Compound  Space group  Method  Result
CaPd7Ge2  I4/mmm  r2SCAN  electric field gradient Vzz at Ca -0.39 ×10²¹ V/m²; Ca quadrupolar asymmetry parameter ηQ 0.00; abs(CQ) for Ca 0.386 MHz; highest-frequency Ca NQR line 0.083 MHz; electric field gradient Vzz at Ge -0.53 ×10²¹ V/m²; Ge quadrupolar asymmetry parameter ηQ 0.00
tetragonal Ag2SeF6  P4_2/mnm  r2SCAN  electric field gradient Vzz at Ag -1.88 ×10²¹ V/m²; Ag quadrupolar asymmetry parameter ηQ 0.70; electric field gradient Vzz at Se -0.53 ×10²¹ V/m²; Se quadrupolar asymmetry parameter ηQ 0.34
monoclinic K2ThBr6  P2_1/c  r2SCAN+rVV10  electric field gradient Vzz at K -0.57 ×10²¹ V/m²; K quadrupolar asymmetry parameter ηQ 0.26; abs(CQ) for K 0.834 MHz; highest-frequency K NQR line 0.421 MHz; electric field gradient Vzz at Th 4.83 ×10²¹ V/m²; Th quadrupolar asymmetry parameter ηQ 0.55
NbPdPt2  Pmmn  r2SCAN  electric field gradient Vzz at Nb 4.62 ×10²¹ V/m²; Nb quadrupolar asymmetry parameter ηQ 0.22; abs(CQ) for Nb 35.8 MHz; highest-frequency Nb NQR line 5.94 MHz; electric field gradient Vzz at Pd 7.84 ×10²¹ V/m²; Pd quadrupolar asymmetry parameter ηQ 0.33
tetragonal LaCu2Sb2O4S2  I4/mmm  r2SCAN+rVV10  electric field gradient Vzz at La -20.7 ×10²¹ V/m²; La quadrupolar asymmetry parameter ηQ 0.00; abs(CQ) for La 103 MHz; highest-frequency La NQR line 22.1 MHz; electric field gradient Vzz at Cu 3.30 ×10²¹ V/m²; Cu quadrupolar asymmetry parameter ηQ 0.00
TiMoGe4  C2/m  r2SCAN  electric field gradient Vzz at Ti -1.47 ×10²¹ V/m²; Ti quadrupolar asymmetry parameter ηQ 0.46; abs(CQ) for Ti 8.77 MHz; highest-frequency Ti NQR line 1.84 MHz; electric field gradient Vzz at Mo -1.94 ×10²¹ V/m²; Mo quadrupolar asymmetry parameter ηQ 0.34
Ba5(BO3)3(CN)  C2221  r2SCAN  electric field gradient Vzz at C -8.15 ×10²¹ V/m²; C quadrupolar asymmetry parameter ηQ 0.05; electric field gradient Vzz at N -8.98 ×10²¹ V/m²; N quadrupolar asymmetry parameter ηQ 0.07; abs(CQ) for N 4.44 MHz; highest-frequency N NQR line 3.41 MHz
hexagonal Sr2Zn6Sn3  P-62m  r2SCAN  electric field gradient Vzz at Sr -0.12 ×10²¹ V/m²; Sr quadrupolar asymmetry parameter ηQ 0.00; abs(CQ) for Sr 0.865 MHz; highest-frequency Sr NQR line 0.144 MHz; electric field gradient Vzz at Sn -5.36 ×10²¹ V/m²; Sn quadrupolar asymmetry parameter ηQ 0.25
tetragonal Mg4HfIn5  P4/mmm  r2SCAN  electric field gradient Vzz at Hf 16.5 ×10²¹ V/m²; Hf quadrupolar asymmetry parameter ηQ 0.00; abs(CQ) for Hf 1345 MHz; highest-frequency Hf NQR line 288 MHz
La6NiAg  I4/mmm  r2SCAN  electric field gradient Vzz at Ni -1.49 ×10²¹ V/m²; Ni quadrupolar asymmetry parameter ηQ 0.00; abs(CQ) for Ni 5.84 MHz; highest-frequency Ni NQR line 2.92 MHz; electric field gradient Vzz at Ag -4.90 ×10²¹ V/m²; Ag quadrupolar asymmetry parameter ηQ 0.00
tetragonal Y2Pd3AgSn4  P-4m2  r2SCAN  electric field gradient Vzz at Y 3.70 ×10²¹ V/m²; Y quadrupolar asymmetry parameter ηQ 0.07; electric field gradient Vzz at Ag -0.25 ×10²¹ V/m²; Ag quadrupolar asymmetry parameter ηQ 0.00
tetragonal MnNi7Bi2As2  I4/mmm  r2SCAN  electric field gradient Vzz at Mn -0.77 ×10²¹ V/m²; Mn quadrupolar asymmetry parameter ηQ 0.00; abs(CQ) for Mn 6.12 MHz; highest-frequency Mn NQR line 1.84 MHz; electric field gradient Vzz at Bi 20.7 ×10²¹ V/m²; Bi quadrupolar asymmetry parameter ηQ 0.00
tetragonal La2Ag4ZnGa3  P-4m2  r2SCAN  electric field gradient Vzz at La 5.25 ×10²¹ V/m²; La quadrupolar asymmetry parameter ηQ 0.00; abs(CQ) for La 26.2 MHz; highest-frequency La NQR line 5.61 MHz; electric field gradient Vzz at Zn -0.14 ×10²¹ V/m²; Zn quadrupolar asymmetry parameter ηQ 0.00
orthorhombic Sc6Ni5Sn  Cmmm  r2SCAN  electric field gradient Vzz at Sn 1.67 ×10²¹ V/m²; Sn quadrupolar asymmetry parameter ηQ 0.34
monoclinic AuBiSb  C2  r2SCAN+rVV10  electric field gradient Vzz at Bi 20.9 ×10²¹ V/m²; Bi quadrupolar asymmetry parameter ηQ 0.38; abs(CQ) for Bi 214 MHz; highest-frequency Bi NQR line 35.2 MHz; electric field gradient Vzz at Sb -4.96 ×10²¹ V/m²; Sb quadrupolar asymmetry parameter ηQ 0.75
monoclinic Au2O2(SO4)  Pc  r2SCAN  electric field gradient Vzz at S 0.60 ×10²¹ V/m²; S quadrupolar asymmetry parameter ηQ 0.38; abs(CQ) for S 1.01 MHz; highest-frequency S NQR line 0.514 MHz